DFT-PBEsol predicts that AuNi3Fe2 (P4/mmm) has a conventional cell volume (Z = 1) of 71.26 Å³ and a volume per atom of 11.88 Å³. DFT-r2SCAN gives Ni2Ir4Ti2B (I4/mmm) a volume of the unit cell of 231.8 Å³, a number of atoms in the cell of 18 and a volume per atom of 12.88 Å³.